formula & space group & method & mean-field ordering temperature excluding 4f moments [K] & Curie–Weiss temperature excluding 4f moments [K] & magnon band width [meV] & fastest spin-wave speed [km s⁻¹] & slowest magnon speed [km s⁻¹] \\
\hline
SrHo2CuO5 & Pnma & r²SCAN+U & 28 & -31 & 15 & 12 & 1.4 \\